Crystal  Symmetry  Method  Remark  Static dielectric constant  lab value
monoclinic sodium zinc orthophosphate (NaZnPO₄)  #14  r²SCAN  -  5.3  -
orthorhombic Fe₂SrOS₂  #59  r2SCAN and HSE06  -  12.5  -
CsIO3  R3m  r²SCAN  -  6.4  -
Mg2GeSiAs4  I-4  r²SCAN  -  11.5  -
La2SiO5  P21/c  r²SCAN  -  14.6  -
tetragonal ZnBeGe₂As₄  #82  r²SCAN  -  13.5  -
double perovskite barium magnesium tungstate  -  r2SCAN0  -  20.1  static permittivity 19 (complex perovskite, at microwave frequency)
KZrSnF7  Pmna  r²SCAN  -  12.1  -
V₃Ba₅O₁₂F apatite  -  r²SCAN  -  10.4  -
monoclinic SnCa₅S₆  #12  r²SCAN  -  18.2  -
pyrochlore lutetium dititanate  -  r²SCAN  has imaginary modes  285.0  -
monoclinic GdO₂  #12  r2SCAN and HSE06  -  13.4  -